Compound; Symmetry; System; Method; Remark; Result
cubic Laves phase HfCr2; -; neutral missing hafnium atom, 24 atoms per supercell; mBEEF; -; DOS within ~0.4 eV of EF 1.051 states/eV per atom
scandium indium hafnium nitride Sc2InHf2N5; C2/m; neutral missing nitrogen atom (next to 3 Hf and 3 Sc), 30 atoms per supercell; HSE06; -; DOS within ~0.4 eV of EF 0.222 states/eV per atom
MgYPd; P-62m; Mn substituting for Mg, 1 in 9; PBEsol; -; "DOS within ~0.4 eV of EF 0.774 states/eV per atom; spin polarization P close to the Fermi level -5.83 %; total spin moment ms of the cell 4.095 μB; largest local magnetic moment (spin contribution) 3.863 μB"
Ti-Nb-Al compound TiNb2Al9; Fmmm; -; r²SCAN; -; "DOS within ~0.4 eV of EF 0.266 states/eV per atom; highest zone-center phonon frequency of the computed cell 385.4 cm-1; mixing energy relative to TiAl3 and NbAl3 in the I4/mmm structure 1.969 meV atom⁻¹"
Ta3Nb2VC6; C2/m; -; r2SCAN+SOC; -; DOS within ~0.4 eV of EF 0.388 states/eV per atom
Sr-Ga compound SrGa2; P63/mmc; -; HSE06; -; "DOS within ~0.4 eV of EF 0.163 states/eV per atom; highest zone-center phonon frequency of the computed cell 199.3 cm-1"
Mg-Ag-Cu compound Mg4Ag2Cu; R-3m; neutral missing magnesium atom (13-fold site), 28 atoms per supercell; r2SCAN+SOC; -; DOS within ~0.4 eV of EF 0.320 states/eV per atom
Cu-Pt-Al compound CuPt3Al8; Pm-3m; -; r2SCAN+rVV10; -; DOS within ~0.4 eV of EF 0.360 states/eV per atom
epsilon-Ti2N; P42/mnm; -; HSE06; -; DOS within ~0.4 eV of EF 0.347 states/eV per atom
Pd-Ni-Cu-Sn compound Pd4NiCuSn2; Pmmm; silver replacing nickel, 1 out of 4; MS1; -; DOS within ~0.4 eV of EF 0.414 states/eV per atom
Mo10Si6C; P-31m; in the unit cell of Nb10Si6C; r²SCAN; -; DOS within ~0.4 eV of EF 0.859 states/eV per atom
La-Cu-Al-Ga compound LaCuAlGa2; Fmm2; -; PBEsol; -; "DOS within ~0.4 eV of EF 0.326 states/eV per atom; highest zone-center phonon frequency of the computed cell 325.0 cm-1; mixing energy relative to LaCuGa3 and LaCuAl3 in the I4mm structure 23.35 meV atom⁻¹"
Nb2Ni2GeSi; P4mm; neutral Si-on-Ge antisite, 24-atom cell; PBEsol; -; DOS within ~0.4 eV of EF 0.700 states/eV per atom
nickel hafnium germanide Ni2HfGe2; I4/mmm; -; rev-vdW-DF2; -; DOS within ~0.4 eV of EF 0.601 states/eV per atom
Hf-Fe compound Hf2Fe7; C2/m; -; r2SCAN+rVV10; -; "DOS within ~0.4 eV of EF 0.584 states/eV per atom; spin polarization P close to the Fermi level -23.20 %; largest local magnetic moment (spin contribution) 2.723 μB"
Zr-Ti-Mo-Cr compound ZrTi3Mo6Cr2; R3m; -; HSE06; -; DOS within ~0.4 eV of EF 0.440 states/eV per atom
Ba-Ag-Au-Bi compound Ba4AgAu2Bi; R3m; 50% unlike-species pairs, R3m ordering; r²SCAN; -; "DOS within ~0.4 eV of EF 0.577 states/eV per atom; energy per atom referenced to the R-3m atomic arrangement 0.863 meV atom⁻¹"
Ru-Cu-Al compound Ru4Cu5Al3; P3m1; -; PBEsol; -; DOS within ~0.4 eV of EF 0.664 states/eV per atom
Ti-Co-Ir-Al compound Ti3Co2IrAl6; Cmmm; -; rev-vdW-DF2; -; DOS within ~0.4 eV of EF 0.715 states/eV per atom
In5N3P2; R3m; neutral missing phosphorus atom (site 1 of 2), 30 atoms per supercell; HSE06; -; DOS within ~0.4 eV of EF 0.093 states/eV per atom
La2CuAgPt4Zn4; P2/m; -; r2SCAN+SOC; -; DOS within ~0.4 eV of EF 0.417 states/eV per atom
Ni-In compound NiIn5; I4/mcm; +1.5% equibiaxial strain in (001), other strain components zero; LDA; -; DOS within ~0.4 eV of EF 0.372 states/eV per atom
FeCu2; P21/m; +1.5% shear strain between [100] and [010]; PBEsol; not the ground state; "DOS within ~0.4 eV of EF 1.080 states/eV per atom; largest local magnetic moment (spin contribution) 2.453 μB; strain energy per atom 0.726 meV atom⁻¹; tangential stress 1.373 GPa"
niobium phosphide NbP; Pnma; -; PBEsol; -; "DOS within ~0.4 eV of EF 0.498 states/eV per atom; polycrystalline shear modulus in the Voigt-Reuss-Hill approximation 110.0 GPa; isotropic Young's modulus in the Voigt–Reuss–Hill (VRH) scheme 279.1 GPa; Poisson's ratio (Voigt–Reuss–Hill average) 0.269; longitudinal sound velocity vl (polycrystalline) 7.072 km s⁻¹; polycrystalline transverse sound velocity 3.977 km s⁻¹"
Ru-Rh-Co compound RuRhCo; Pmm2; -; PBEsol; -; "DOS within ~0.4 eV of EF 1.365 states/eV per atom; spin polarization P close to the Fermi level -9.04 %; largest local magnetic moment (spin contribution) 1.420 μB"
V3Ni; Pm-3n; -; OFR2; -; DOS within ~0.4 eV of EF 1.329 states/eV per atom
cobalt zinc boride Co3Zn2B2; Cmmm; moments aligned ferromagnetically; HSE06; doubtful: the cell isn't fully relaxed; "DOS within ~0.4 eV of EF 0.174 states/eV per atom; spin polarization P close to the Fermi level 14.83 %; largest local magnetic moment (spin contribution) 1.868 μB"
calcium palladium aluminum germanide Ca2Pd4AlGe3; P-4m2; lead replacing aluminum, 1 out of 4; HSEsol; -; DOS within ~0.4 eV of EF 0.389 states/eV per atom
PtPd2Al; I4/mcm; -; r²SCAN; -; DOS within ~0.4 eV of EF 0.545 states/eV per atom
tin manganese telluride Sn2MnTe4; C2/m; magnetic configuration: parallel; PBEsol; -; "DOS within ~0.4 eV of EF 0.467 states/eV per atom; spin polarization P close to the Fermi level 13.74 %; largest local magnetic moment (spin contribution) 3.568 μB"
europium manganese arsenide EuMn2As2; P-3m1; neutral missing europium atom, 30 atoms per supercell; PBEsol; -; "DOS within ~0.4 eV of EF 1.600 states/eV per atom; spin polarization P close to the Fermi level 9.63 %; total spin moment ms of the cell 7.316 μB; largest local magnetic moment (spin contribution) 6.671 μB"
sodium lithium gold fluoride NaLiAuF6; P-31c; -; BLYP; doubtful: the average over energy may be far from the value at the Fermi level itself, and can even change the other way; DOS within ~0.4 eV of EF 0.611 states/eV per atom